Computed values

formula, symmetry, method, cell volume V (Z = 2) [Å³]
zinc telluride (ZnTe), P4/nmm, r2SCAN+rVV10, 110.2